DFT results

Formula; Space group; Case; Method; Lowest zone-center optical phonon frequency (negative if imaginary) [cm⁻¹]
Cu2O; Pn-3m; +4.5% shear strain between [110] and [001]; PET-OMat-S+D3(BJ) (machine-learned potential); 48.58